Calculated properties

Q: What does r²SCAN+rVV10 give for non-crystalline Si-Y-Al-O (cation ratio Si:Y:Al = 65:27:8) (remark: a learned potential made the glass; this method failed its lab check; its conductivities tend to be low)?
A: The AF thermal conductivity at 300 K is 0.749 W/mK and the thermal diffusivity α at 300 K is 0.382 mm²/s.